Calculated properties

We ran r2SCAN on Si10VW4 (space group I4/mmm, no. 139) and found that its volume-specific absorption cross-section σ_abs/V of a small sphere in H₂O (400–700 nm) is 4.2 μm²/μm³ and its volume-specific absorption cross-section σ_abs/V of a small sphere in H₂O (700–1350 nm) is 2.4 μm²/μm³. When Ti2Zn3Ga3 (space group Pmmm) is calculated with r2SCAN, the volume-specific absorption cross-section σ_abs/V of a small sphere in H₂O (400–700 nm) is 12 μm²/μm³ and the volume-specific absorption cross-section σ_abs/V of a small sphere in H₂O (700–1350 nm) is 5.7 μm²/μm³. We ran r2SCAN on Ni5Pd (space group Cmmm, no. 65) and found that its volume-specific absorption cross-section σ_abs/V of a small sphere in H₂O (400–700 nm) is 15 μm²/μm³ and its volume-specific absorption cross-section σ_abs/V of a small sphere in H₂O (700–1350 nm) is 3.1 μm²/μm³. When AgPdPt2Sc4 (space group R-3m, no. 166) is calculated with r2SCAN, the volume-specific absorption cross-section σ_abs/V of a small sphere in H₂O (400–700 nm) is 29 μm²/μm³ and the volume-specific absorption cross-section σ_abs/V of a small sphere in H₂O (700–1350 nm) is 7.6 μm²/μm³. We ran r2SCAN on Hf2VFe3 (space group R-3m) and found that its volume-specific absorption cross-section σ_abs/V of a small sphere in H₂O (400–700 nm) is 12 μm²/μm³ and its volume-specific absorption cross-section σ_abs/V of a small sphere in H₂O (700–1350 nm) is 3.7 μm²/μm³. We ran r2SCAN on Hf3InPd4 (space group P4/mmm, no. 123) and found that its volume-specific absorption cross-section σ_abs/V of a small sphere in H₂O (400–700 nm) is 21 μm²/μm³ and its volume-specific absorption cross-section σ_abs/V of a small sphere in H₂O (700–1350 nm) is 7.0 μm²/μm³. We ran r2SCAN on Y2Au4Zn3 (space group Cmce) and found that its volume-specific absorption cross-section σ_abs/V of a small sphere in H₂O (400–700 nm) is 22 μm²/μm³ and its volume-specific absorption cross-section σ_abs/V of a small sphere in H₂O (700–1350 nm) is 4.2 μm²/μm³. When AlPdY4Zn2 (space group R-3m, no. 166) is calculated with r2SCAN, the volume-specific absorption cross-section σ_abs/V of a small sphere in H₂O (400–700 nm) is 17 μm²/μm³ and the volume-specific absorption cross-section σ_abs/V of a small sphere in H₂O (700–1350 nm) is 7.7 μm²/μm³. We ran r2SCAN on NiRh2Ti2 (space group Cmc21, no. 36) and found that its volume-specific absorption cross-section σ_abs/V of a small sphere in H₂O (400–700 nm) is 8.9 μm²/μm³ and its volume-specific absorption cross-section σ_abs/V of a small sphere in H₂O (700–1350 nm) is 3.4 μm²/μm³. We ran r2SCAN on Cu8Rb3S6 (space group C2/m, no. 12) and found that its volume-specific absorption cross-section σ_abs/V of a small sphere in H₂O (400–700 nm) is 5.7 μm²/μm³ and its volume-specific absorption cross-section σ_abs/V of a small sphere in H₂O (700–1350 nm) is 2.6 μm²/μm³. When CrFeGeRu (space group F-43m, no. 216) is calculated with r2SCAN, the volume-specific absorption cross-section σ_abs/V of a small sphere in H₂O (400–700 nm) is 7.4 μm²/μm³ and the volume-specific absorption cross-section σ_abs/V of a small sphere in H₂O (700–1350 nm) is 2.4 μm²/μm³. We ran r2SCAN on AgAu2Sc2 (space group P4/mbm, no. 127) and found that its volume-specific absorption cross-section σ_abs/V of a small sphere in H₂O (400–700 nm) is 25 μm²/μm³ and its volume-specific absorption cross-section σ_abs/V of a small sphere in H₂O (700–1350 nm) is 6.4 μm²/μm³. When Hg·NH3 (space group Aem2) is calculated with r2SCAN+rVV10, the volume-specific absorption cross-section σ_abs/V of a small sphere in H₂O (400–700 nm) is 9.0 μm²/μm³ and the volume-specific absorption cross-section σ_abs/V of a small sphere in H₂O (700–1350 nm) is 3.4 μm²/μm³. We ran r2SCAN on AsSc4Se2 (space group Cmcm, no. 63) and found that its volume-specific absorption cross-section σ_abs/V of a small sphere in H₂O (400–700 nm) is 24 μm²/μm³ and its volume-specific absorption cross-section σ_abs/V of a small sphere in H₂O (700–1350 nm) is 9.3 μm²/μm³. When CsEuF3 (space group Pm-3m, no. 221) is calculated with r2SCAN, the volume-specific absorption cross-section σ_abs/V of a small sphere in H₂O (400–700 nm) is 6.5 μm²/μm³ and the volume-specific absorption cross-section σ_abs/V of a small sphere in H₂O (700–1350 nm) is 0.57 μm²/μm³. We ran r2SCAN on NbO (space group Pm-3m, no. 221) and found that its volume-specific absorption cross-section σ_abs/V of a small sphere in H₂O (400–700 nm) is 18 μm²/μm³ and its volume-specific absorption cross-section σ_abs/V of a small sphere in H₂O (700–1350 nm) is 6.8 μm²/μm³.